Compound  Space group  Theory  Remark  Result
C7H3IN4  No. 4  rVV10  -  unit-cell volume (Z = 2) 387.8 Å³; volume per atom 12.93 Å³
NaIn5Se5S3  No. 160  r²SCAN+rVV10  -  unit-cell volume (hexagonal axes) 1072 Å³; number of atoms in the cell 42
Sr3Zn3Si2Ge  No. 155  optPBE-vdW  -  unit-cell volume (hexagonal axes, Z = 3) 668.9 Å³; volume per atom 24.77 Å³
NaFe2F6  No. 1  r²SCAN+U  -  unit-cell volume 224.3 Å³; number of formula units Z 2
CdTeO3 (cadmium tellurite)  No. 62  DFT (r2SCAN)  -  unit-cell volume (20 atoms) 286.6 Å³
Na2Li2HfO4  No. 12  DFT-LDA  -  unit-cell volume 205.9 Å³; number of atoms in the cell 18; volume per atom 11.44 Å³
Na3AlGa2O6  No. 12  OFR2  -  unit-cell volume 238.9 Å³; number of formula units Z 2
Co3Ni  P-6m2  WC  -  unit-cell volume 42.03 Å³; number of atoms in the cell 4
Ti3Rh  No. 225  MS0  not the ground state  unit-cell volume (Z = 4) 252.1 Å³
BeZnTe2  Pmn21  DFT (r2SCAN)  -  unit-cell volume 203.8 Å³; number of atoms in the cell 8
Na2O2  P63/mmc  DFT (r2SCAN)  -  unit-cell volume 97.60 Å³; number of atoms in the cell 8; volume per atom 12.20 Å³
Ca4RuMnO8  No. 123  PBE+U  -  unit-cell volume (Z = 1) 174.4 Å³
Ta4Nb  R-3m  hybrid DFT (HSE06)  -  unit-cell volume (hexagonal axes, 15 atoms) 270.5 Å³; volume per atom 18.03 Å³
BaSrCaAg3O6  No. 8  DFT (r2SCAN)  -  unit-cell volume 362.1 Å³; number of formula units Z 2
Pd4In3GaSn4  No. 215  PET-OMat-S (machine-learned potential)  -  unit-cell volume 269.5 Å³; number of formula units Z 1
monoclinic strontium zinc tungstate  -  vdW-DF-C09  -  unit-cell volume (Z = 2) 248.6 Å³